Simulation summary

Within PBEsol, tetragonal AlBa2O3Cl (space group P4/nmm) is found to have a bulk modulus B_0 of 65 GPa.
Mn6(PO4)4·H2O (space group Cc) was studied in r²SCAN+U, where its Curie–Weiss θ equals -45 K.
Within GW (G0W0 from r²SCAN), tetragonal Au4Rb6BrCl (space group I4/mmm) (keeping the Cs6Au4BrCl lattice) is found to have a theoretical direct gap E_g,dir of 2.754 eV.
Within r²SCAN with HSE06 band edges, a H interstitial defect (H_i) in γ-Mg2GeO4 (in the growth regime where the defect forms most readily) is found to have a defect formation energy at the valence band maximum (q = +1) of -1.52 eV and a defect formation energy at the valence band maximum (q = -1) of 7.20 eV.
Within r²SCAN+U, trigonal Sr3Mn2RhO9 (strontium manganese rhodium oxide) (space group P-3m1) (remark: has imaginary modes; may be too low, without LO-TO splitting) is found to have a high-frequency edge of the phonon DOS of 719 1/cm.
Within MACE-MPA-0 (machine-learned potential), monoclinic NiSi2P3 (space group Cm) (Cm site ordering) is found to have a bulk modulus B_0 of 98 GPa.
tetragonal Ru4Rh5 intermetallic (space group I4/mmm) was studied in vdW-DF3-opt1, where its density of electronic states g(E) within roughly 0.2 eV on either side of the Fermi level equals 0.948 states/eV per atom.
A (101) slab of tetragonal La9Ru4In5 intermetallic (space group I4/mmm) (terminated by La over In and Ru) was studied in r2SCAN, where its E_vac − E_F equals 2.50 eV.
thortveitite-type Mg2As2O7 was studied in HSE06, where its theoretical direct band gap equals 5.52 eV and its theoretical band gap with SOC equals 5.52 eV.
Within r2SCAN, rhombohedral Ni2Pt3 intermetallic (space group R-3m) (remark: metallic, and in good metals electrons carry most of the heat) is found to have a Pugh's ratio B/G of 2.43, a longitudinal wave velocity of 4.60 km s⁻¹, a transverse speed of sound of 2.37 km s⁻¹, a v_m of 2.66 km s⁻¹, a θ_D of 330 K and a minimal lattice thermal conductivity (k_min) of 0.90 W/m·K.
monoclinic AgP2 (silver phosphide) (space group P21/c) (temperature: 300) was studied in Boltzmann equation in PET-MAD, on a structure that the potential relaxed and DFT didn't, where its orientationally averaged κ_ph at room temperature from the BTE with MLIP force constants equals 0.70 W/m·K, its lattice thermal conductivity along the most conductive direction at room temperature from the Boltzmann transport equation with a machine-learned potential equals 1.01 W/m·K, its lowest directional lattice thermal conductivity at room temperature from the Boltzmann transport equation with a machine-learning interatomic potential equals 0.41 W/m·K, its MLIP-based Boltzmann-transport lattice thermal conductivity anisotropy (highest/lowest direction) at room temperature equals 2.46, its direction-averaged LTC in the isotopically pure limit at room temperature (MLP-based phonon BTE) equals 0.70 W/m·K and its MLIP-BTE average phonon linewidth normalized by frequency at room temperature equals 4.50 %.
Within r2SCAN, monoclinic Ba5Sr2Ca5 intermetallic (space group C2/m) is found to have a theoretical band gap of 0.00 eV.